Calculated properties

We ran PET-OMAD-S+D3(BJ) (machine-learned potential) on orthorhombic lead zirconate titanate 50/50 (Pb2ZrTiO6) [Pmm2, #25] and found that its volume of the conventional unit cell is 131.9 Å³ and its number of atoms in the cell is 10.
We ran DFT-PBEsol on Si2Bi3PO14 [P1] and found that its unit cell volume is 257.1 Å³ and its number of formula units Z is 1.
We ran DFT-PBEsol on monoclinic Bi2O6RuTi [C2/m, #12] and found that its unit cell volume is 245.6 Å³ and its number of atoms in the cell is 20.
We ran DFT (LDA) on Ruddlesden-Popper Sr2ZrO4 [I4/mmm] and found that its unit cell volume (Z = 2) is 208.5 Å³ and its volume per atom is 14.89 Å³.
When rhombohedral Ge3Sn [R3m, #160] is calculated with MACE-MPA-0 (machine-learned potential), the volume of the conventional unit cell (hexagonal axes) is 314.2 Å³ and the number of formula units Z is 3.
We ran PBEsol0 on Mg2CdO3 [I4/mmm] and found that its volume of the conventional unit cell is 127.5 Å³, its number of formula units Z is 2 and its volume per atom is 10.62 Å³.
We ran PET-OMAD-S (machine-learned potential) on rhombohedral Al2Ga6N5Sb3 [R3m, #160] and found that its volume of the unit cell (hexagonal axes, 48 atoms) is 775.7 Å³ and its volume per atom is 16.16 Å³.
We ran r²SCAN+SOC on tetragonal As2Cu2GaHf2Si [P-4m2, #115] and found that its unit cell volume is 128.2 Å³, its number of formula units Z is 1 and its volume per atom is 16.03 Å³.
We ran DFT-PBE on rhombohedral AlGa2LuO6 [R3, #146] and found that its volume of the conventional unit cell (hexagonal axes) is 310.7 Å³ and its number of atoms in the cell is 30.
We ran DFT-PBEsol on tetragonal Ag5CaMg [I-4m2, #119] and found that its volume of the unit cell is 268.6 Å³ and its number of atoms in the cell is 14.
When monoclinic BGaN4Sc2 [Pm, #6] is calculated with SevenNet-0 (machine-learned potential), the unit cell volume is 84.11 Å³ and the number of atoms in the cell is 8.
When orthorhombic LaOS [Cmce, #64] is calculated with DFT-PBEsol, the unit cell volume (24 atoms) is 452.3 Å³.
When monoclinic RhSSn [P2_1/c, #14] is calculated with DFT-PBEsol, the unit cell volume is 219.7 Å³ and the number of formula units Z is 4.
When TiSn3S8 [R-3m] is calculated with SevenNet-l3i5 (machine-learned potential), the unit-cell volume (hexagonal axes) is 846.4 Å³ and the number of formula units Z is 3.
When rhombohedral Li2Mg15Sr2 [R-3m, #166] is calculated with DFT-r2SCAN, the cell volume V (hexagonal axes, Z = 3) is 1470 Å³.
When rhombohedral Cl2O3Si2 [R-3, #148] is calculated with r²SCAN+D4, the cell volume V (hexagonal axes, Z = 12) is 1649 Å³.